Calculated properties

Compound	Symmetry	Case	Method	Result
Co4Cu3	#139	constrained to the Co4Pt3 lattice	PBEsol+DMFT	electronic heat capacity coefficient γ 187.46 mJ/(mol K²)
La3RhSr	#194	-	r²SCAN	energy above hull 81 meV/atom; cohesive energy 4.11 eV/atom; states at Fermi level 1.07 per eV per atom; unenhanced Sommerfeld coefficient 12.65 mJ/(mol K²); density 5.29 g/cm³